DFT results

Compound  Space group  Functional  Result
CoCs₂S₂F  No. 164  PBEsol  volume 21.1 Å³/atom
Al₈Ga₂V  No. 12  r²SCAN  plasma frequency 4.11 eV; rms Fermi velocity 5.22 ×10⁵ m/s; resistivity times mean free path 17.2 ×10⁻¹⁶ Ω m²; lowest plasma frequency 3.49 eV; highest plasma frequency 4.70 eV; resistivity times mean free path along best axis 14.6 ×10⁻¹⁶ Ω m²
Rh₄Ge₃Si  No. 6  r²SCAN  calculated band gap 0.00 eV
Al₆Ru₅Mn  No. 65  r²SCAN  plasma frequency 4.62 eV; rms Fermi velocity 5.23 ×10⁵ m/s; resistivity times mean free path 12.9 ×10⁻¹⁶ Ω m²; lowest plasma frequency 3.62 eV; highest plasma frequency 5.76 eV; resistivity times mean free path along best axis 8.71 ×10⁻¹⁶ Ω m²